Simulation summary

DFT-r2SCAN predicts that cubic CuRh2Zr (Fm-3m, #225) has a C_abs/V of a small sphere in water (400–700 nm) of 12 μm²/μm³ and a C_abs/V of a small sphere in water (700–1350 nm) of 4.1 μm²/μm³.
DFT-r2SCAN gives tetragonal Ag3Al4Ca2Zn (P-4m2, #115) a C_abs/V of a small sphere in water (400–700 nm) of 26 μm²/μm³ and a C_abs/V of a small sphere in water (700–1350 nm) of 4.4 μm²/μm³.
DFT-r2SCAN predicts that Li3Pd (Fm-3m) has a C_abs/V of a small sphere in water (400–700 nm) of 32 μm²/μm³ and a C_abs/V of a small sphere in water (700–1350 nm) of 4.9 μm²/μm³.
DFT-r2SCAN predicts that orthorhombic Au2LaPd2Zn (Cmmm, #65) has a C_abs/V of a small sphere in water (400–700 nm) of 21 μm²/μm³ and a C_abs/V of a small sphere in water (700–1350 nm) of 5.9 μm²/μm³.
DFT-r2SCAN gives orthorhombic Cu2Si3Y3 (Cmcm, #63) a C_abs/V of a small sphere in water (400–700 nm) of 19 μm²/μm³ and a C_abs/V of a small sphere in water (700–1350 nm) of 6.7 μm²/μm³.
DFT-r2SCAN predicts that HfTiRu (Imma) has a C_abs/V of a small sphere in water (400–700 nm) of 11 μm²/μm³ and a C_abs/V of a small sphere in water (700–1350 nm) of 3.7 μm²/μm³.
DFT-r2SCAN predicts that La3Ni7Ga4 (C2/m) has a C_abs/V of a small sphere in water (400–700 nm) of 16 μm²/μm³ and a C_abs/V of a small sphere in water (700–1350 nm) of 4.8 μm²/μm³.
DFT-r2SCAN gives orthorhombic In3Sr3Zn8 (Immm, #71) a C_abs/V of a small sphere in water (400–700 nm) of 16 μm²/μm³ and a C_abs/V of a small sphere in water (700–1350 nm) of 3.4 μm²/μm³.
DFT-r2SCAN gives HfTiAs2 (P-3m1) a C_abs/V of a small sphere in water (400–700 nm) of 16 μm²/μm³ and a C_abs/V of a small sphere in water (700–1350 nm) of 5.7 μm²/μm³.
DFT-r2SCAN predicts that Ba4SrAu5 (P4/mmm) has a C_abs/V of a small sphere in water (400–700 nm) of 33 μm²/μm³ and a C_abs/V of a small sphere in water (700–1350 nm) of 14 μm²/μm³.
DFT-r2SCAN gives monoclinic In2Pd8Sn (C2/m, #12) a C_abs/V of a small sphere in water (400–700 nm) of 22 μm²/μm³ and a C_abs/V of a small sphere in water (700–1350 nm) of 5.9 μm²/μm³.
r2SCAN+rVV10 gives monoclinic LaSe4Sr2Y (P2/m, #10) a C_abs/V of a small sphere in water (400–700 nm) of 10 μm²/μm³ and a C_abs/V of a small sphere in water (700–1350 nm) of 31 μm²/μm³.
DFT-r2SCAN gives monoclinic GePt5Sc6 (P2/m, #10) a C_abs/V of a small sphere in water (400–700 nm) of 25 μm²/μm³ and a C_abs/V of a small sphere in water (700–1350 nm) of 5.9 μm²/μm³.
DFT-r2SCAN predicts that tetragonal Sc4Zr (I4/m, #87) has a C_abs/V of a small sphere in water (400–700 nm) of 22 μm²/μm³ and a C_abs/V of a small sphere in water (700–1350 nm) of 6.0 μm²/μm³.
DFT-r2SCAN gives CaIn3Sn2 (Cmmm) a C_abs/V of a small sphere in water (400–700 nm) of 6.9 μm²/μm³ and a C_abs/V of a small sphere in water (700–1350 nm) of 1.5 μm²/μm³.
DFT-r2SCAN gives trigonal Al2La3Mg (P-3m1, #164) a C_abs/V of a small sphere in water (400–700 nm) of 14 μm²/μm³ and a C_abs/V of a small sphere in water (700–1350 nm) of 3.6 μm²/μm³.
DFT-r2SCAN predicts that tetragonal Ga3La2PdPt4 (P-4m2, #115) has a C_abs/V of a small sphere in water (400–700 nm) of 19 μm²/μm³ and a C_abs/V of a small sphere in water (700–1350 nm) of 5.6 μm²/μm³.
DFT-r2SCAN gives monoclinic Cu3IrY3 (C2/m, #12) a C_abs/V of a small sphere in water (400–700 nm) of 19 μm²/μm³ and a C_abs/V of a small sphere in water (700–1350 nm) of 5.9 μm²/μm³.
DFT-r2SCAN predicts that orthorhombic Au4Cu2Ge (Cmmm, #65) has a C_abs/V of a small sphere in water (400–700 nm) of 21 μm²/μm³ and a C_abs/V of a small sphere in water (700–1350 nm) of 3.5 μm²/μm³.
DFT-r2SCAN gives orthorhombic Co3ZnZr3 (Cmcm, #63) a C_abs/V of a small sphere in water (400–700 nm) of 13 μm²/μm³ and a C_abs/V of a small sphere in water (700–1350 nm) of 4.0 μm²/μm³.
DFT-r2SCAN predicts that DyRhIn5 (P4/mmm) has a C_abs/V of a small sphere in water (400–700 nm) of 14 μm²/μm³ and a C_abs/V of a small sphere in water (700–1350 nm) of 5.0 μm²/μm³.
DFT-r2SCAN predicts that monoclinic Ca8PtZn2 (C2/m, #12) has a C_abs/V of a small sphere in water (400–700 nm) of 43 μm²/μm³ and a C_abs/V of a small sphere in water (700–1350 nm) of 7.3 μm²/μm³.
r2SCAN+rVV10 gives monoclinic Se6Ti2Zr (C2/m, #12) a C_abs/V of a small sphere in water (400–700 nm) of 16 μm²/μm³ and a C_abs/V of a small sphere in water (700–1350 nm) of 2.8 μm²/μm³.
DFT-r2SCAN gives Ti2Mo5 (R-3m) a C_abs/V of a small sphere in water (400–700 nm) of 10 μm²/μm³ and a C_abs/V of a small sphere in water (700–1350 nm) of 3.2 μm²/μm³.
DFT-r2SCAN predicts that hexagonal AlHf6P2 (P-62m, #189) has a C_abs/V of a small sphere in water (400–700 nm) of 15 μm²/μm³ and a C_abs/V of a small sphere in water (700–1350 nm) of 3.1 μm²/μm³.
DFT-r2SCAN predicts that tetragonal BaP4Pd8 (I4/m, #87) has a C_abs/V of a small sphere in water (400–700 nm) of 26 μm²/μm³ and a C_abs/V of a small sphere in water (700–1350 nm) of 5.2 μm²/μm³.
DFT-r2SCAN predicts that La3Ag5Zn6 (Immm) has a C_abs/V of a small sphere in water (400–700 nm) of 24 μm²/μm³ and a C_abs/V of a small sphere in water (700–1350 nm) of 4.2 μm²/μm³.
DFT-r2SCAN predicts that orthorhombic GaRh2Zn5 (Pbam, #55) has a C_abs/V of a small sphere in water (400–700 nm) of 24 μm²/μm³ and a C_abs/V of a small sphere in water (700–1350 nm) of 4.6 μm²/μm³.
DFT-r2SCAN predicts that orthorhombic AlCa6Cu2 (Immm, #71) has a C_abs/V of a small sphere in water (400–700 nm) of 41 μm²/μm³ and a C_abs/V of a small sphere in water (700–1350 nm) of 6.4 μm²/μm³.
DFT-r2SCAN predicts that cubic Be13Tm (Fm-3c, #226) has a C_abs/V of a small sphere in water (400–700 nm) of 15 μm²/μm³ and a C_abs/V of a small sphere in water (700–1350 nm) of 8.3 μm²/μm³.
DFT-r2SCAN predicts that monoclinic Ca3Ni2Si4 (C2/m, #12) has a C_abs/V of a small sphere in water (400–700 nm) of 21 μm²/μm³ and a C_abs/V of a small sphere in water (700–1350 nm) of 5.7 μm²/μm³.
DFT-r2SCAN predicts that hexagonal B6ScTi2 (P6/mmm, #191) has a C_abs/V of a small sphere in water (400–700 nm) of 14 μm²/μm³ and a C_abs/V of a small sphere in water (700–1350 nm) of 6.2 μm²/μm³.